Calculated properties

In$_2$Ga$_4$Sn (Cmmm) was studied in DFT-r2SCAN, where its reflectance at 450 nm equals 91 %, its reflectance at 550 nm equals 90 %, its reflectance at 633 nm equals 90 % and its reflectance at 650 nm equals 90 %. Pb$_3$(SeO$_3$)$_2$Cl$_2$ (C2/c) was studied in r2SCAN shifted to the HSE06 gap+SOC, where its n(0) equals 2.12, its high-frequency dielectric constant equals 4.48, its refractive index at 589 nm equals 2.19, its optical anisotropy Δn in the long-wavelength limit equals 0.149, its birefringence (λ = 589 nm) equals 0.167 and its Abbe value equals 20. Within DFT-HSE06, ordered Na$_{1.5}$Li$_{0.5}$BeH$_4$ (P$\bar{3}$m1) is found to have a theoretical direct gap E$_g$^dir of 6.22 eV and a theoretical fundamental gap including spin–orbit effects of 5.82 eV. Within DFT-r2SCAN, the (011) surface of CeHf7O16 (P1) is found to have a specific surface energy of 1.3 J/m^2. SeO$_2$ (Pmc2$_1$) was studied in HSE06+BSE, where its E$_b$ (lowest direct exciton) equals 1.260 eV, its energy of the first bright exciton equals 4.255 eV, its onset energy of strong light absorption (abs. coeff. 10/μm) equals 4.082 eV, its spectral reflectance at 589 nm equals 12.99 % and its refractive index at 589 nm equals 2.127. Experiment gives SeO2 (P42/mbc) a refractive index of 1.76 (at 589 nm). Within DFT-r2SCAN, LuCu$_2$O$_4$ (C2/c) (at a temperature of 600 K) is found to have an upper cut-off frequency enclosing 50% of the integrated spectral thermal conductivity κ(ω) of 62 1/cm and an upper cut-off frequency enclosing 90% of the integrated spectral thermal conductivity κ(ω) of 187 1/cm. ZnGaSnBi2Sb (Imm2) was studied in r2SCAN+SOC (remark: doubtful), where its electronic density of states near the Fermi level (within about 0.4 eV) equals 0.129 states/eV per atom. Y$_3$CoB$_7$ (Cmcm) was studied in DFT-r2SCAN, where its total magnetic moment per atom equals 0.0 μB/atom. In on Hf's site next to interstitial F in monoclinic HfO2 (P21/c) was studied in PBE0 (remark: In_Hf–F_i(0) can rearrange into a lower defect; the host may rearrange around In_Hf–F_i(0); In_Hf–F_i can rearrange into a lower defect), where its (0/-2) thermodynamic transition level above the valence band edge equals 2.21 eV. Within DFT-r2SCAN, BaAs (P6$_3$/mmc) is found to have a volume per atom of 36 A^3/atom. NiIn$_2$PuO$_8$ (C2/m) was studied in r2SCAN+U, where its energy above the convex hull equals 120 meV per atom, its D$_{calc}$ equals 7.26 g/cm^3 and its SOC-corrected formation energy equals -1.867 eV per atom. Within PET-OMat-S (machine-learned potential), Zn$_3$Sn$_2$Se$_2$Te$_3$ (C2/m) is found to have a minimum optical phonon frequency ω$_{min}$ at the Γ point (imaginary modes negative) of -64.99 1/cm. AgSb$_2$Se$_4$ (C2/m) was studied in r2SCAN+rVV10, where its elastic constant C$_{11}$ equals 61.4 GPa, its elastic constant C$_{12}$ equals 32.7 GPa, its elastic constant C$_{13}$ equals 33.9 GPa, its elastic constant C$_{22}$ equals 92.6 GPa, its elastic constant C$_{23}$ equals 33.7 GPa and its elastic constant C$_{33}$ equals 64.2 GPa. Within DFT-r2SCAN, a sheet of CaI2 is found to have a CBM depth below vacuum of 2.7 eV. cubic K$_2$PtBr$_6$ (Fm$\bar{3}$m) was studied in r2SCAN+SOC, where its spin-splitting energy ΔE (VB) equals 0.00 meV, its valence-band spin-splitting constant equals 0.00 eV Å, its conduction-band spin splitting Δ$_c$ equals 0.00 meV and its k-linear conduction-band spin-splitting coefficient equals 0.00 eV Å. SrNi4O8 (R-3m) was studied in GW (G0W0@HSE06), where its theoretical direct gap E$_g$^dir equals 2.17 eV, its theoretical fundamental gap including spin–orbit effects equals 2.17 eV, its Z$_{VBM}$ equals 0.71 and its quasiparticle weight at the conduction band minimum equals 0.71. Within DFT-PBEsol, CuHf$_2$Bi$_3$ (P$\bar{4}$m2) is found to have a minimum optical phonon frequency ω$_{min}$ at the Γ point (imaginary modes negative) of 52.12 1/cm. C$_{14}$H$_{12}$CoN$_4$O$_2$ (C2/c) was studied in r2SCAN+rVV10, where its zz component of the Co electric-field-gradient tensor in its principal axis system equals 7.54 ×10²¹ V/m², its Co quadrupolar asymmetry parameter η$_Q$ equals 0.12, its unsigned quadrupole coupling constant (QCC) of Co equals 76.6 MHz, its maximum cobalt nuclear quadrupole resonance (NQR) frequency equals 16.4 MHz, its zz component of the O electric-field-gradient tensor in its principal axis system equals 9.62 ×10²¹ V/m² and its O quadrupolar asymmetry parameter η$_Q$ equals 0.08. Within DFT-r2SCAN, Co$_2$PdS$_4$ (Fd$\bar{3}$m) is found to have an enthalpy of formation of -0.5 eV per atom. Y$_5$ZrRh$_6$ (Immm) was studied in DFT-r2SCAN, where its hyperbolic bandwidth equals 0.00 eV and its average interband ε₂ between 800 and 2500 nm equals 33. Within r2SCAN+rVV10, AuSb$_2$ (Pnnm) (nonmagnetic calculation) is found to have a D$_{calc}$ of 9.33 g/cm^3, a cohesive energy E$_c$ of 3.16 eV per atom and a density of states at the Fermi energy of 0.439 per eV per atom. In the lab, AuSb2 (aurostibite, pyrite type, Pa-3) shows a density of 9.98 g/cm³ (synthetic material). Within DFT-r2SCAN, Sc2MgTiN (P4/mmm) is found to have a ρλ figure of merit along the worst transport axis of 19.1 ×10⁻¹⁶ Ω m². Within r2SCAN+rVV10, BaYS$_2$ (R3m) is found to have an imaginary part of the interband dielectric function at 0.5 eV of 0.44, an imaginary part of the interband dielectric function at 0.75 eV of 13, an imaginary part of the interband dielectric function at 1 eV of 11, an imaginary part of the interband dielectric function at 1.25 eV of 6.3, an imaginary part of the interband dielectric function at 1.5 eV of 3.7 and an imaginary part of the interband dielectric function at 2 eV of 1.4. Within r2SCAN+rVV10, La$_6$AsSe$_2$S$_3$ (C2/m) is found to have an imaginary part of the interband dielectric function at 0.5 eV of 63, an imaginary part of the interband dielectric function at 0.75 eV of 13, an imaginary part of the interband dielectric function at 1 eV of 5.6, an imaginary part of the interband dielectric function at 1.25 eV of 3.0, an imaginary part of the interband dielectric function at 1.5 eV of 1.9 and an imaginary part of the interband dielectric function at 2 eV of 1.7.